Mn4P6ON12 (space group I-43m) by r2SCAN and HSE06 (remark: signs depend on the cell's orientation) -> piezoelectric coefficient d14 1.8 pC/N
InVSbF6 (space group P3) by r2SCAN+U+rVV10 and HSE06 (remark: signs depend on the cell's orientation) -> piezoelectric coefficient d11 26.6 pC/N, piezoelectric coefficient d14 14.9 pC/N, piezoelectric coefficient d15 15.8 pC/N, piezoelectric coefficient d22 15.7 pC/N, piezoelectric coefficient d31 -2.1 pC/N, piezoelectric coefficient d33 53.5 pC/N
rhombohedral Na6Pb3P4S16 (space group R3m) by r²SCAN (remark: signs depend on the cell's orientation) -> piezoelectric coefficient d15 5.3 pC/N, piezoelectric coefficient d22 7.3 pC/N, piezoelectric coefficient d31 4.1 pC/N, piezoelectric coefficient d33 7.2 pC/N
defect chalcopyrite CdAl2S4 by r²SCAN (remark: signs depend on the cell's orientation) -> piezoelectric coefficient d14 7.2 pC/N, piezoelectric coefficient d15 -3.1 pC/N, piezoelectric coefficient d31 -2.6 pC/N, piezoelectric coefficient d36 8.7 pC/N
monoclinic ordered In0.75Ga0.25N (space group Cm) by r²SCAN (remark: signs depend on the cell's orientation) -> piezoelectric coefficient d11 2.3 pC/N, piezoelectric coefficient d12 -3.6 pC/N, piezoelectric coefficient d13 1.0 pC/N, piezoelectric coefficient d15 8.0 pC/N, piezoelectric coefficient d24 0.2 pC/N, piezoelectric coefficient d26 -7.7 pC/N
monoclinic Cu2ZnIn2S5 (space group Cm) by r²SCAN (remark: signs depend on the cell's orientation) -> piezoelectric coefficient d11 -2.1 pC/N, piezoelectric coefficient d12 0.5 pC/N, piezoelectric coefficient d13 1.6 pC/N, piezoelectric coefficient d15 5.1 pC/N, piezoelectric coefficient d24 -6.7 pC/N, piezoelectric coefficient d26 2.3 pC/N
rhombohedral Mg2ScTaO6 (space group R3) by r²SCAN (remark: signs depend on the cell's orientation) -> piezoelectric coefficient d11 -0.4 pC/N, piezoelectric coefficient d14 2.2 pC/N, piezoelectric coefficient d15 9.1 pC/N, piezoelectric coefficient d22 2.6 pC/N, piezoelectric coefficient d31 -1.1 pC/N, piezoelectric coefficient d33 1.9 pC/N
Cd4SeS3 (space group R3m) by r2SCAN+rVV10 and r2SCAN (remark: signs depend on the cell's orientation) -> piezoelectric coefficient d15 -7.5 pC/N, piezoelectric coefficient d22 5.2 pC/N, piezoelectric coefficient d31 -3.7 pC/N, piezoelectric coefficient d33 7.5 pC/N
monoclinic TiV3O9 (space group Cc) by r2SCAN+U and HSE06 (remark: signs depend on the cell's orientation) -> piezoelectric coefficient d11 -3.9 pC/N, piezoelectric coefficient d12 -1.1 pC/N, piezoelectric coefficient d13 1.7 pC/N, piezoelectric coefficient d15 -3.6 pC/N, piezoelectric coefficient d24 0.9 pC/N, piezoelectric coefficient d26 2.8 pC/N
Zr9VO20 (space group P1) by r2SCAN+U and HSE06 (remark: signs depend on the cell's orientation) -> piezoelectric coefficient d31 3.7 pC/N, piezoelectric coefficient d32 -5.8 pC/N, piezoelectric coefficient d33 6.1 pC/N, piezoelectric coefficient d34 -0.7 pC/N, piezoelectric coefficient d35 -15.9 pC/N, piezoelectric coefficient d36 -5.0 pC/N
orthorhombic Sr2YAlS5 (space group Cmc2_1) by r²SCAN (remark: signs depend on the cell's orientation) -> piezoelectric coefficient d15 2.9 pC/N, piezoelectric coefficient d24 2.3 pC/N, piezoelectric coefficient d31 -0.5 pC/N, piezoelectric coefficient d32 5.2 pC/N, piezoelectric coefficient d33 -2.7 pC/N
orthorhombic Zn2NF (space group Pna2_1) by r²SCAN (remark: signs depend on the cell's orientation) -> piezoelectric coefficient d15 -4.0 pC/N, piezoelectric coefficient d24 -3.9 pC/N, piezoelectric coefficient d31 -0.1 pC/N, piezoelectric coefficient d32 3.5 pC/N, piezoelectric coefficient d33 5.7 pC/N
chalcopyrite AgGaS2 by r²SCAN (remark: signs depend on the cell's orientation) -> piezoelectric coefficient d14 13.5 pC/N, piezoelectric coefficient d36 3.8 pC/N
triclinic CeHf7O16 (space group P1) by r²SCAN (remark: signs depend on the cell's orientation) -> piezoelectric coefficient d31 0.9 pC/N, piezoelectric coefficient d32 -0.8 pC/N, piezoelectric coefficient d33 1.0 pC/N, piezoelectric coefficient d34 -2.0 pC/N, piezoelectric coefficient d35 -1.2 pC/N, piezoelectric coefficient d36 0.8 pC/N
monoclinic SrMg2Al2N4 (space group Cm) by r²SCAN (remark: signs depend on the cell's orientation) -> piezoelectric coefficient d11 -2.0 pC/N, piezoelectric coefficient d12 -0.2 pC/N, piezoelectric coefficient d13 1.2 pC/N, piezoelectric coefficient d15 -2.1 pC/N, piezoelectric coefficient d24 1.2 pC/N, piezoelectric coefficient d26 -1.2 pC/N
monoclinic NH4V(NH3)O(PO4) (space group P2_1) by r2SCAN+U+rVV10 and HSE06 (remark: signs depend on the cell's orientation) -> piezoelectric coefficient d34 -6.4 pC/N, piezoelectric coefficient d36 2.8 pC/N
MgZn3W4O16 (space group P2) by r²SCAN (remark: signs depend on the cell's orientation) -> piezoelectric coefficient d14 -0.2 pC/N, piezoelectric coefficient d16 3.0 pC/N, piezoelectric coefficient d21 0.6 pC/N, piezoelectric coefficient d22 -0.8 pC/N, piezoelectric coefficient d23 -0.6 pC/N, piezoelectric coefficient d25 -0.7 pC/N
trigonal LaGeSbO6 (space group P312) by r²SCAN (remark: signs depend on the cell's orientation) -> piezoelectric coefficient d14 3.4 pC/N, piezoelectric coefficient d22 -2.1 pC/N
trigonal Ca3ZnGe5O14 (space group P321) by r²SCAN (remark: signs depend on the cell's orientation) -> piezoelectric coefficient d11 -2.4 pC/N, piezoelectric coefficient d14 4.2 pC/N
tetragonal Cu2BeSiTe4 (space group I-42m) by r2SCAN+rVV10 and r2SCAN (remark: signs depend on the cell's orientation) -> piezoelectric coefficient d14 -3.8 pC/N, piezoelectric coefficient d36 -2.8 pC/N
cubic IrSbTe (space group P2_13) by r²SCAN (remark: signs depend on the cell's orientation) -> piezoelectric coefficient d14 1.8 pC/N
CaYAlO4 (space group I4mm) by r²SCAN (remark: signs depend on the cell's orientation) -> piezoelectric coefficient d15 1.9 pC/N, piezoelectric coefficient d31 2.2 pC/N, piezoelectric coefficient d33 -5.0 pC/N
monoclinic BaHfGe2O7 (space group C2) by r²SCAN (remark: signs depend on the cell's orientation) -> piezoelectric coefficient d34 0.2 pC/N, piezoelectric coefficient d36 -7.6 pC/N
cubic Ca4Ta6O19 (space group I23) by r²SCAN (remark: signs depend on the cell's orientation) -> piezoelectric coefficient d14 -55.3 pC/N